monoclinic ordered W0.5Mo0.5Si2 (space group C2/m) by GGA-PBE -> volume of the conventional unit cell (24 atoms) 327.1 Å³
tetragonal Sr2Pd4As3 (space group I-4m2) by r²SCAN -> unit cell volume 375.4 Å³, number of formula units Z 2
cubic VIrSi (space group F-43m) by r2SCAN+rVV10 -> cell volume V 185.3 Å³, number of formula units Z 4
tetragonal Mg2CdHgSe4 (space group I-4) by GGA-PBEsol -> cell volume (16 atoms) 436.0 Å³, volume per atom 27.25 Å³
monoclinic Au2TaF3 (space group P21/m) by r²SCAN -> conventional cell volume (Z = 10) 1030 Å³
wurtzite LiBr (space group P63mc) by PET-OMAD-S (machine-learned potential) -> conventional cell volume (4 atoms) 97.99 Å³
triclinic Cd2HgSSe2 (space group P1) by GGA-PBEsol -> cell volume V 325.8 Å³, number of formula units Z 2, volume per atom 27.15 Å³
monoclinic Pb4CdTe3Se2 (space group C2/m) by PET-MAD-S 1.6 (machine-learned potential) -> cell volume V (20 atoms) 633.1 Å³
Na3VBr6 (space group C2) by r2SCAN+U+rVV10 -> unit-cell volume (Z = 2) 557.0 Å³
cubic TiNi4Ga (space group F-43m) by PET-OMat-S (machine-learned potential) -> cell volume V (Z = 4) 294.6 Å³
Hf4Ga3Si5 (space group Cm) by vdW-DF3-opt2 -> volume of the conventional unit cell 401.2 Å³, number of atoms in the cell 24
orthorhombic Ta2Ni3S8 (space group Pbam) by r²SCAN -> cell volume (26 atoms) 491.7 Å³, volume per atom 18.91 Å³
SrAu2Te2 (space group I4/mmm) by vdW-DF3-opt2 -> unit cell volume (Z = 2) 265.7 Å³
tetragonal TaNi5Al4 (space group P4/mmm) by MS0 -> unit-cell volume 120.7 Å³, number of formula units Z 1
SnGe2O6 (space group C2/c) by MACE-MPA-0 (machine-learned potential) -> volume of the conventional unit cell 499.0 Å³, number of atoms in the cell 36
monoclinic Sc4Te3SeS3 (space group C2) by r²SCAN -> unit cell volume (Z = 2) 535.5 Å³
InNiVBr6 (space group P312) by HSE (remark: not the ground state) -> volume of the unit cell (Z = 1) 245.6 Å³
monoclinic CuMo2O7 (space group C2/c) by r²SCAN -> cell volume V (40 atoms) 466.0 Å³
orthorhombic Na2PdS2 (space group Cmc21) by PET-OMat-S (machine-learned potential) -> unit cell volume (20 atoms) 410.3 Å³
cubic ruthenium(VIII) oxide by r2SCAN+rVV10 -> conventional cell volume (Z = 8) 573.6 Å³
tetragonal TiTaGe (space group I4/mmm) by r²SCAN -> volume of the conventional unit cell (12 atoms) 204.4 Å³
CaCu2O2 (space group I41/amd) by r2SCAN+rVV10 -> conventional cell volume 256.6 Å³, number of formula units Z 4
alpha′-gallium sesquisulfide (space group Cc) by HSEsol -> volume of the conventional unit cell 426.4 Å³, number of formula units Z 4
rocksalt calcium sulphide (space group Fm-3m) by AM05 -> cell volume V 181.2 Å³, number of atoms in the cell 8